## orthorhombic phosphorus heptabromide (0 1 1) (Pnma), terminated by a half-occupied layer of Br, with Br, Br, 2 Br and Br beneath, from the bulk band edges
hybrid DFT (HSE06) results
CBM depth below vacuum: 5.0 eV

## tetragonal VWO<sub>4</sub> (1 1 0) (I4<sub>1</sub>md), terminated by 2 O, with VW beneath, from the bulk band edges
r2SCAN+U results
CBM depth below vacuum: 5.0 eV

## monoclinic Ga<sub>4</sub>NP<sub>2</sub>As (0 1 0) (Cm), 5.6 Å thick
DFT (PBEsol) results
CBM depth below vacuum: 4.8 eV

## orthorhombic lithium thiophosphate (1 0 0) (Pmn2<sub>1</sub>), Li-terminated, with S beneath, from the bulk band edges
hybrid DFT (HSE06) results
CBM depth below vacuum: 2.1 eV

## B1 cesium hydride (1 1 1), terminated by a half-occupied layer of Cs, with H beneath, from the bulk band edges
r2SCAN+rVV10 results
CBM depth below vacuum: -0.6 eV

## Sr2MnSi2O7 (P-421m), (110) surface, ending in Sr over 2 O, from the bulk band edges
r2SCAN+U results
CBM depth below vacuum: 0.8 eV

## Cu2HgSiTe2Se2 (C2), (001) surface, ending in half a plane of Hg over Te, from the bulk band edges
r2SCAN+rVV10 results
CBM depth below vacuum: 4.4 eV

## tetragonal Sc<sub>2</sub>O<sub>2</sub>Te (0 0 1) (I4/mmm), terminated by a half-occupied layer of Te, with Sc beneath, from the bulk band edges
DFT (r2SCAN) results
CBM depth below vacuum: 5.4 eV

## SnZnO2 (P-1), (001) surface, 13.3 Å film
HLE16 results
CBM depth below vacuum: 4.0 eV

## tetragonal LaOF (P4/nmm), (100) surface, ending in LaOF over LaOF, from the bulk band edges
hybrid DFT (HSE06) results
CBM depth below vacuum: -0.7 eV

## monoclinic Cu<sub>2</sub>Al<sub>2</sub>TeSe<sub>3</sub> (1 1 0) (C2), Cu-terminated, with Se beneath, from the bulk band edges
DFT (r2SCAN) results
CBM depth below vacuum: 3.7 eV

## monoclinic magnesium metavanadate (1 1 0) (C2/c), terminated by O (out of VO), with V (out of VO) and O beneath, from the bulk band edges
DFT (r2SCAN) results
CBM depth below vacuum: 5.9 eV

## BaGe7P12 (R-3), (02-21) surface, ending in half a plane of Ge over P, from the bulk band edges
DFT (r2SCAN) results
CBM depth below vacuum: 3.8 eV

## orthorhombic Ag<sub>2</sub>CdSiSe<sub>2</sub>Te<sub>2</sub> (1 1 0) (Fmm2), 12.1 Å thick
hybrid DFT (HSE06) results
remark: doubtful: the cells may differ in a second way, such as a distortion that only some of them made, so their differences needn't come from the stated change
CBM depth below vacuum: 4.4 eV

## tetragonal Ag<sub>2</sub>CuPSe<sub>4</sub> (0 0 1) (I-4), terminated by Cu (out of AgCu), with 2 Se beneath, from the bulk band edges
DFT (r2SCAN) results
CBM depth below vacuum: 4.5 eV

## monoclinic Bi<sub>2</sub>Si<sub>2</sub>O<sub>7</sub> (1 1 0) (C2/m), O-terminated, with O and Bi beneath, from the bulk band edges
hybrid DFT (HSE06) results
CBM depth below vacuum: 3.5 eV

## monoclinic C<sub>12</sub>H<sub>10</sub>N<sub>2</sub>O<sub>4</sub>SZn (0 0 1) (C2/c), H-terminated, with C beneath, from the bulk band edges
r2SCAN+rVV10 results
CBM depth below vacuum: 3.5 eV

## BeGeAsP (Cc), (010) surface, ending in GeAs over BeP, from the bulk band edges
hybrid DFT (HSE06) results
CBM depth below vacuum: 4.1 eV

## orthorhombic ZnScInS<sub>4</sub> (0 1 1) (Imma), terminated by a half-occupied layer of In, with Zn beneath, from the bulk band edges
hybrid DFT (HSE06) results
CBM depth below vacuum: 3.4 eV

## distorted perovskite calcium hafnium sulfide (0 1 0), S-terminated, with Hf beneath, from the bulk band edges
DFT (r2SCAN) results
CBM depth below vacuum: 4.7 eV

## Ba2CuGe2O7 (P-421m), (100) surface, 8.5 Å film
SOGGA results
CBM depth below vacuum: 3.6 eV

## rhombohedral BaNb<sub>2</sub>O<sub>3</sub>(PO<sub>4</sub>)<sub>2</sub> (01-114) (R-3c), O-terminated, with a half-occupied layer of O and O beneath, from the bulk band edges
DFT (r2SCAN) results
CBM depth below vacuum: 5.1 eV

## CaSiTeO6 (P312), (0001) surface, ending in half a plane of Ca over 3 O, from the bulk band edges
hybrid DFT (HSE06) results
CBM depth below vacuum: 0.4 eV

## rhombohedral LaFeO3 (R-3c), (10-14) surface, ending in O over LaFeO, from the bulk band edges
hybrid DFT (HSE06) results
CBM depth below vacuum: 2.8 eV

## La3CuSiS7 (P63), (10-10) surface, ending in S over S and La, from the bulk band edges
DFT (r2SCAN) results
CBM depth below vacuum: 3.6 eV

## tetragonal platinum(II) sulfide (1 0 1) (P4<sub>2</sub>/m), Pt-terminated, with 2 S beneath, from the bulk band edges
DFT (r2SCAN) results
CBM depth below vacuum: 5.0 eV

## orthorhombic Sr<sub>2</sub>VO<sub>4</sub>Cl (0 1 1) (Pbcm), O-terminated, with Cl beneath, from the bulk band edges
hybrid DFT (HSE06) results
CBM depth below vacuum: 2.3 eV

## monoclinic Ga<sub>4</sub>SnO<sub>8</sub> (0 0 1) (C2/m), O-terminated, with Ga beneath, from the bulk band edges
hybrid DFT (HSE06) results
CBM depth below vacuum: 5.2 eV

## orthorhombic Sr<sub>2</sub>HfTe<sub>4</sub> (1 0 0) (Pbam), 8.2 Å thick
DFT (r2SCAN) results
CBM depth below vacuum: 3.4 eV

## trigonal Ca<sub>9</sub>Sn<sub>3</sub>O<sub>2</sub> (0001) (P-3m1), Ca<sub>3</sub>Sn-terminated, with O, Ca<sub>3</sub>Sn and O beneath, from the bulk band edges
DFT (r2SCAN) results
CBM depth below vacuum: 3.4 eV

## orthorhombic vanadium pentafluoride (0 0 1) (Pnma), terminated by a half-occupied layer of F, with F beneath, from the bulk band edges
hybrid DFT (HSE06) results
CBM depth below vacuum: 7.2 eV

## orthorhombic CdHg<sub>2</sub>Zn<sub>2</sub>Se<sub>5</sub> (0 1 0) (Imm2), 6.3 Å thick
DFT (r2SCAN) results
CBM depth below vacuum: 4.3 eV